NaGdSe2 (R-3m) was studied in HSE06 hybrid DFT, where its unit-cell volume (hexagonal axes) equals 315.7 Å³ and its number of atoms in the cell equals 12.
As2O5 (P212121) was studied in HSE06+D3, where its unit cell volume equals 335.2 Å³ and its number of atoms in the cell equals 28.
Within SevenNet-l3i5 (machine-learned potential), Al2AsN (Cm) is found to have a unit cell volume (Z = 4) of 253.9 Å³ and a volume per atom of 15.87 Å³.
CuIn3P2Te2 (Cmm2) was studied in r2SCAN meta-GGA, where its unit cell volume equals 447.0 Å³ and its number of formula units Z equals 2.
Within r2SCAN meta-GGA, U2N2Te (P-3m1) is found to have a unit cell volume (Z = 1) of 97.82 Å³ and a volume per atom of 19.56 Å³.
Within BEEF-vdW, ScRh2Ag (P4/mmm) is found to have a unit cell volume (Z = 1) of 65.39 Å³ and a volume per atom of 16.35 Å³.
Within r2SCAN meta-GGA, Ce4Pa3UN8 (R-3m) is found to have a volume of the unit cell (hexagonal axes, Z = 3) of 752.6 Å³.
Zr36Ni11BiN12 (Pm) was studied in r2SCAN meta-GGA, where its unit-cell volume equals 1001 Å³ and its number of formula units Z equals 1.
BeNiHfS4 (I4/mcm) was studied in r²SCAN+rVV10, where its volume of the unit cell (Z = 4) equals 455.8 Å³.
Within optB86b-vdW, ScSe3 (Cmcm) is found to have a volume of the conventional unit cell of 338.1 Å³ and a number of formula units Z of 4.
CdHgZn4S2Te4 (C222) was studied in vdW-DF3-opt2, where its unit cell volume equals 657.8 Å³ and its number of atoms in the cell equals 24.
Within r2SCAN meta-GGA, LiCu3S2 (P1) is found to have a cell volume V (6 atoms) of 106.2 Å³.
Within EAM (force field), MgPd5 (Cmmm) is found to have a unit cell volume (12 atoms) of 187.0 Å³.
AuAlI4 (I-4) was studied in r²SCAN+rVV10, where its cell volume (12 atoms) equals 446.4 Å³ and its volume per atom equals 37.20 Å³.
Cu2GeSe3 (Cm) was studied in DFT (PBEsol), where its unit cell volume equals 512.6 Å³, its number of formula units Z equals 4 and its volume per atom equals 21.36 Å³.
Within SevenNet-l3i5 (machine-learned potential), Cd8S7Se (P3m1) is found to have a volume of the unit cell of 426.4 Å³ and a number of formula units Z of 1.